First-principles data

TaVMo₃ (Cmcm, #63)
functional: r2SCAN meta-GGA
Drude plasma energy ħΩ_p: 6.68 eV
root-mean-square Fermi velocity: 7.10 ×10⁵ m/s
bulk resistivity × electron mean free path: 8.41 ×10⁻¹⁶ Ω m²
smallest principal plasma frequency: 6.00 eV
maximum plasma frequency: 7.27 eV
resistivity scaling figure of merit ρλ for the best axis: 7.26 ×10⁻¹⁶ Ω m²

Mg₃NiRh₂In₃ (P-62m, #189)
functional: r2SCAN meta-GGA
Fermi-level density of states: 0.41 per eV per atom